First-principles data

Crystal; Symmetry; Method; Remark; Result
β-FeSe; #129; BLYP; it relaxed far from the starting structure; "unit cell volume 182.4 Å³; number of formula units Z 2; volume per atom 45.61 Å³"
BaNbP2; R-3m; DFT-r2SCAN; -; unit-cell volume (hexagonal axes, Z = 3) 270.9 Å³